First-principles data

[HSE06 with spin-orbit coupling] Cd2SnSiAs4 (#82): excess of the least direct gap over the band gap by HSE06 with spin-orbit coupling = 0.00 eV, narrowing of HSE06's band gap by spin-orbit coupling = 0.08 eV
[HSE06 with spin-orbit coupling] stannite-type Cu2CdSiTe4: excess of the least direct gap over the band gap by HSE06 with spin-orbit coupling = 0.03 eV, narrowing of HSE06's band gap by spin-orbit coupling = 0.22 eV